Simulation summary

| Crystal | Functional | Remark | Result |
|---|---|---|---|
| Ti₁₇.₈Ta₁₁.₇Lu₂.₂O₆₈.₃ glass | r2SCAN+rVV10 | a learned potential made the glass | vibrational specific heat (harmonic, T = 500 K) 0.492 kJ/(kg K); vibrational specific heat (harmonic, T = 600 K) 0.511 kJ/(kg K) |
| Al–Ba–O–N glass (27.7 at.% Al, 17.7 at.% Ba, 45.3 at.% O and 9.3 at.% N) | r2SCAN+rVV10 | a learned potential made the glass | vibrational specific heat (harmonic, T = 500 K) 0.539 kJ/(kg K); vibrational specific heat (harmonic, T = 600 K) 0.560 kJ/(kg K) |
| GeSeS glass (atomic ratio Ge:Se:S = 10:76:14) | r2SCAN+rVV10 | a learned potential made the glass | vibrational specific heat (harmonic, T = 100 K) 0.235 kJ/(kg K); vibrational specific heat (harmonic, T = 150 K) 0.281 kJ/(kg K); vibrational specific heat (harmonic, T = 200 K) 0.305 kJ/(kg K); vibrational specific heat (harmonic, T = 250 K) 0.318 kJ/(kg K); vibrational specific heat (harmonic, T = 300 K) 0.326 kJ/(kg K); vibrational specific heat (harmonic, T = 400 K) 0.335 kJ/(kg K) |
| amorphous Si81La19 oxynitride with 16% N | r2SCAN+rVV10 | a learned potential made the glass | vibrational specific heat (harmonic, T = 500 K) 0.719 kJ/(kg K); vibrational specific heat (harmonic, T = 600 K) 0.763 kJ/(kg K) |